{"compound": "Fe4O5", "space_group": "#63", "method": "vdW-DF3-opt2", "net moment per formula unit [μB]": 0.23}
{"compound": "FeCuAs2O6", "space_group": "#146", "method": "HSEsol", "remark": "doubtful; another spin order may be lower", "net moment [μB/formula unit]": 3.0}
{"compound": "Mn6RhAl3", "space_group": "R-3m", "method": "DFT-r2SCAN", "total spin moment [μB per formula unit]": 6.83}
{"compound": "PdFeCoNi", "space_group": "Pmm2", "method": "DFT-PBEsol", "remark": "another spin order may be lower", "total spin moment [μB/formula unit]": 5.38}
{"compound": "VSb4", "space_group": "#15", "method": "DFT-r2SCAN", "remark": "doubtful: it relaxed to a cell whose proportions differ from the given one's by over 8%; another spin order may be lower", "net moment per formula unit [μB]": 2.88}
{"compound": "SrFeN2", "space_group": "I-42d", "method": "DFT-r2SCAN", "total spin moment [μB/formula unit]": 0.00}
{"compound": "LaGa3O3", "space_group": "P-1", "method": "DFT-r2SCAN", "net magnetic moment [μB per formula unit]": 0.00}
{"compound": "AgBe6Au11O24", "space_group": "#12", "method": "r2SCAN+rVV10", "magnetic moment [μB per formula unit]": 0.00}
{"compound": "FePtNi4", "space_group": "#12", "method": "DFT-r2SCAN", "magnetic moment [μB per formula unit]": 6.27}
{"compound": "Sc3Si4Bi3", "space_group": "#12", "method": "r2SCAN+rVV10", "total spin moment [μB/formula unit]": 0.00}
{"compound": "LiCu2VSe4", "space_group": "#111", "method": "DFT-HSE06", "total magnetic moment [μB per formula unit]": 0.00}
{"compound": "Mg3SnBr3", "space_group": "#221", "method": "DFT-PBEsol", "remark": "the magnetic order is undecided", "total spin moment per formula unit [μB]": 0.2}
{"compound": "In2AlP3", "space_group": "#119", "method": "DFT-r2SCAN", "net magnetic moment [μB per formula unit]": 0.00}
{"compound": "ThPtAs", "space_group": "#194", "method": "DFT-PBE", "net moment [μB/formula unit]": 0.00}
{"compound": "HgSbAsS4", "space_group": "#1", "method": "r2SCAN+rVV10", "magnetic moment per formula unit [μB]": 0.00}
{"compound": "K4MgO3", "space_group": "#9", "method": "r2SCAN+rVV10", "net magnetic moment [μB/formula unit]": 0.00}
{"compound": "Sc2Co2MnFeGe4", "space_group": "#21", "method": "AM05", "remark": "not the ground state; doubtful: the result may owe much to the strain of another method's geometry", "total magnetic moment [μB per formula unit]": 5.09}
{"compound": "Ba2H3Br", "space_group": "P-3m1", "method": "DFT-r2SCAN", "total magnetic moment [μB per formula unit]": 0.00}
{"compound": "Rb2ZnCrF6", "space_group": "P4/mmm", "method": "r2SCAN+U", "magnetic moment per formula unit [μB]": 0.00}
{"compound": "WN2", "space_group": "#164", "method": "DFT-PBE", "magnetic moment per formula unit [μB]": 0.00}
{"compound": "Nb(SeO3)F3", "space_group": "#148", "method": "r2SCAN+rVV10", "total spin moment per formula unit [μB]": 0.00}
{"compound": "LiRhF4", "space_group": "#12", "method": "r2SCAN+rVV10", "net moment per formula unit [μB]": 0.00}
{"compound": "LiFe2B2", "space_group": "#139", "method": "DFT (LDA)", "total magnetic moment [μB/formula unit]": 0.00}
{"compound": "GaHf2O4", "space_group": "Pm", "method": "DFT-r2SCAN", "net moment per formula unit [μB]": 0.00}